* AgYCaS₃ (C2/m, No. 12): HSE06 hybrid DFT theoretical band gap 1.59 eV
* YBi(PO4)2 (I-4m2), Cl on O's site, site 8i at 0.32 0 0.1: HSE06 hybrid DFT transition level above valence band (+1/-1) 3.85 eV, transition level below conduction band (+1/-1) 2.39 eV
* Au₈Rh (I4/mmm, No. 139), -1.5% [001] uniaxial strain: SOGGA theoretical band gap 0.00 eV
* lithium hexafluorostannate (Li₂SnF₆) (P4₂/mnm, No. 136): r2SCAN meta-GGA vibrational free energy (50 K) 56 meV/atom, vibrational free energy (100 K) 54 meV/atom, vibrational free energy (200 K) 44 meV/atom, vibrational free energy (298 K) 25 meV/atom, vibrational free energy (600 K) -70 meV/atom, vibrational free energy (1000 K) -254 meV/atom
* SnCdK₂S₄ (C2, No. 5), I substituting for S (I_{S}) (site 2 of 2), I doping level: 25%: rVV10 (remark: doubtful: the moment doesn't fit the electron count, so bands are partly filled on this k-mesh) net spin moment of the cell 0.824 μB, largest spin moment on one atom 0.239 μB
* non-crystalline Si–Ca–Y–O (24.3 at.% Si, 8.1 at.% Ca, 4.4 at.% Y and 63.2 at.% O): r2SCAN with HSE06's shift (remark: a learned potential made the glass) theoretical Tauc gap 6.654 eV, refractive index at 633 nm 1.607
* C10H6N8 (P21/c): r2SCAN+rVV10 shifted to the HSE06 gap theoretical onset above band gap 0.16 eV, onset of direct absorption at 10 per μm 3.89 eV, direct absorption at 589 nm 0.00 per μm, efficiency of an ideal solar cell 0.5 μm thick by direct absorption 5.5 %
* Ni₂Sc₂Si (Immm, No. 71), -1.5% biaxial strain parallel to (001): r2SCAN meta-GGA (remark: without LO-TO splitting) highest zone-center phonon 413 cm-1
* Sr2MgCdAs2Se (P63mc), neutral Se vacancy: r2SCAN meta-GGA change of the net moment by a vacancy 0.00 μB
* HfIn₂F₆ (P3̄m1, No. 164): r2SCAN and r2SCAN+rVV10 (remark: has imaginary modes) electronic permittivity 3.84, ionic permittivity 6.15, refractive index 1.96, birefringence 0.468, reflectance below the gap 0.105, electronic polarisability 21.0 Å³ per formula unit
* KAcPH (P4/nmm): r2SCAN meta-GGA formation energy -0.82 eV/atom
* orthorhombic caesium lead bromide: PBE0 formation energy -1.44 eV/atom